Simulation summary

| formula | symmetry | case | expt. | functional | remark | result |
|---|---|---|---|---|---|---|
| LiInSe2 | R-3m | - | LiInSe2 (Pna21): refractive index 2.4331 (single crystal, at 650 nm, middle principal value, as-grown crystal, n_Y) | r²SCAN shifted to the HSE06 gap | - | refractive index at long wavelengths 2.71; electronic permittivity 7.34; refractive index at 589 nm 2.97; birefringence at long wavelengths 0.067; birefringence at 589 nm 0.079; onset of direct absorption at 1 per μm 2.58 eV |
| α-HgS | - | - | density 8.2 g/cm³ (cinnabar, calculated from cell data, X-ray cell); HgS (phase not stated): cohesive energy 391 kJ/mol (heats of formation) | r²SCAN+rVV10 | - | density 8.11 g/cm³; energy above competing phases -158 meV/atom; cohesive energy 2.15 eV/atom |
| marcasite-type RuSb2 | Pnnm | (110) surface, Sb termination above Sb and 2 Ru, from the bulk band edges | - | DFT-r2SCAN | - | surface electron affinity 4.5 eV |
| AgMg(110) in contact with polar orthorhombic hafnia-type HfO2(210) | - | - | - | r²SCAN+rVV10 | - | spacing 1.71 Å |
| Li3Rh2Bi2 | R-3m | - | - | DFT-r2SCAN | - | density 8.70 g/cm³; energy above competing phases 32 meV/atom; cohesive energy 3.30 eV/atom; states at Fermi level 0.20 per eV per atom |
| Hf2Al3Ge3 | P-4m2 | - | - | DFT-r2SCAN | - | resistivity times mean free path along worst axis 15.7 ×10⁻¹⁶ Ω m² |
| Ta2Te3 | C2/m | - | - | r²SCAN+rVV10 | - | permittivity at 633 nm (ε1) 9.4; permittivity at 633 nm (ε2) 13 |
| Ti2AlN/ZnS(110) | - | - | - | r²SCAN with HSE06 band edges | this method failed a lab check: a barrier's change between two contacts on one III–V crystal; this method failed a lab check: a barrier's change between two nitrides or other such compounds on Si or Ge | electron barrier 0.974 eV; hole barrier 2.38 eV |
| VF4 | P21/c | - | - | r²SCAN+U+rVV10 | - | Neel temperature 10 K; mean field temperature 24 K; Curie Weiss temperature -24 K; magnon bandwidth 13 meV; fastest magnon speed 4.9 km/s |
| YAuO3 | P21/m | at 300 K | - | DFT-r2SCAN | - | median speed (heat carriers along the worst direction) 1.5 km/s; median lifetime (heat carriers along the worst direction) 16 ps |
| YNi2Si2 | P4/nmm | - | - | DFT-r2SCAN | - | colour CIELAB (L*) 72; colour CIELAB (a*) 6; colour CIELAB (b*) 3; colour CIELAB (C*) 7 |
| Mg3Ti2O7 | Cmc21 | - | - | DFT-r2SCAN | signs depend on the cell's orientation | Pockels coefficient (r33) 28.9 pm/V; Pockels coefficient (r42) 14.1 pm/V; Pockels coefficient (r23) 11.0 pm/V; Pockels coefficient (r13) 4.89 pm/V; Pockels coefficient (r51) 0.81 pm/V |